First-principles data

1. In5AlAs3PSb2 [Pm]: SG4 unit cell volume 345.2 Å³, number of atoms in the cell 12
2. Pd2InGaSn2 [P-4m2]: DFT-PBEsol unit cell volume 124.6 Å³, number of formula units Z 1
3. CsRh10Al8Te2 [P4/mmm]: DFT-r2SCAN unit cell volume 352.4 Å³, number of formula units Z 1, volume per atom 16.78 Å³
4. GaCl2 [Pnna]: PET-OMat-S (machine-learned potential) cell volume V 759.9 Å³, number of atoms in the cell 24
5. KYHfTiO6 [P2_1/c]: r2SCAN+rVV10 unit cell volume 518.0 Å³, number of atoms in the cell 40
6. Si2Sb3 [C2/c]: r2SCAN+rVV10 cell volume (160 atoms) 4320 Å³
7. Y2MgAu6 [I4/mmm]: DFT-r2SCAN cell volume (18 atoms) 358.6 Å³
8. GaAlSe3 [Cmc2_1]: PET-OMat-S+D3(BJ) (machine-learned potential) unit cell volume (Z = 4) 464.3 Å³, volume per atom 23.21 Å³
9. Ba2In6BiSb [Amm2]: DFT-PBEsol cell volume (Z = 2) 626.8 Å³
10. HfAsBi [P4/nmm]: DFT-HSE06 volume of the conventional unit cell 142.3 Å³, number of formula units Z 2
11. Cs8SeSTe2 [P2/m]: DFT-r2SCAN unit cell volume (12 atoms) 645.5 Å³
12. TaNb7N8 [P2/m]: MACE-MPA-0 (machine-learned potential) unit cell volume (16 atoms) 178.2 Å³